Calculated properties

- Ti6BSi2 (P-62m): DFT (PBE) unit cell volume 132.3 Å³, number of formula units Z 1
- LuCu2GeP (I4mm, no. 107): MS-B86bl unit cell volume (10 atoms) 154.0 Å³
- MgInP2C2 (Pmm2, no. 25): PET-MAD-S 1.6 (machine-learned potential) unit cell volume 102.3 Å³, number of formula units Z 1
- CrCo (Pnma): MEAM (force field) unit cell volume 90.64 Å³, number of atoms in the cell 8
- In2AlNAs2 (I-4m2, no. 119): PET-MAD-S 1.6 (machine-learned potential) unit cell volume (Z = 2) 261.3 Å³
- Mn2InB2 (Cmmm): DFT (PBEsol) unit cell volume 101.8 Å³, number of atoms in the cell 10, volume per atom 10.18 Å³
- Sc8Fe2InGa5 (I4/mmm, no. 139): DFT (PBEsol) unit cell volume 564.0 Å³, number of atoms in the cell 32
- MgZn2O3 (Cc, no. 9): MACE-MPA-0 (machine-learned potential) unit cell volume 295.6 Å³, number of formula units Z 4
- KYSSe (R3m, no. 160): PET-OMat-S (machine-learned potential) unit cell volume (hexagonal axes, 12 atoms) 333.8 Å³
- Cs2PbClF6 (Fm-3m): DFT (PBEsol) unit cell volume 895.6 Å³, number of formula units Z 4, volume per atom 22.39 Å³
- Ge2Ga2Te5 (P-3m1): DFT-LDA unit cell volume (Z = 1) 232.4 Å³
- TiSi (titanium monosilicide) (Cmcm, no. 63): r2SCAN+D3(BJ)+SOC unit cell volume (Z = 4) 115.8 Å³
- CaMnSnO4 (Pmc21, no. 26): r2SCAN+U unit cell volume (Z = 4) 336.8 Å³, volume per atom 12.03 Å³
- SiPN3 (C2/c): r2SCAN meta-GGA unit cell volume (Z = 8) 335.2 Å³, volume per atom 8.380 Å³
- AlCu (R-3m, no. 166): CHGNet 0.3.0 (machine-learned potential) unit cell volume (hexagonal axes) 167.9 Å³, number of formula units Z 6, volume per atom 13.99 Å³
- Nb3AsP6O24 (R3, no. 146): r2SCAN meta-GGA unit cell volume (hexagonal axes) 1452 Å³, number of formula units Z 3
- Tl3Ti3I14 (P-1, no. 2): r2SCAN+rVV10 unit cell volume 753.4 Å³, number of formula units Z 1
- monoclinic indium monoselenide: optB88-vdW unit cell volume (Z = 4) 223.6 Å³, volume per atom 27.96 Å³
- Zn2Cd2Se3Te (P3m1): SevenNet-0 (machine-learned potential) unit cell volume 225.9 Å³, number of formula units Z 1, volume per atom 28.24 Å³
- SnTeS4 (P1, no. 1): r2SCAN+D3(BJ) unit cell volume 574.7 Å³, number of formula units Z 4
- SrMgZn2H8 (Cmmm, no. 65): r2SCAN meta-GGA unit cell volume 264.0 Å³, number of atoms in the cell 24, volume per atom 11.00 Å³
- PbSbNO2 (Ima2, no. 46): HSE06 hybrid DFT unit cell volume 266.2 Å³, number of atoms in the cell 20
- Hf3Zn2In (P4/mmm, no. 123): r2SCAN meta-GGA unit cell volume (Z = 1) 113.5 Å³
- ZrMo2N3 (P4/mmm, no. 123): r2SCAN+rVV10 unit cell volume (Z = 2) 128.4 Å³